ZnMgO2 (R-3m, No. 166) by DFT (LDA) → conventional cell volume (hexagonal axes) 110.5 Å³, number of formula units Z 3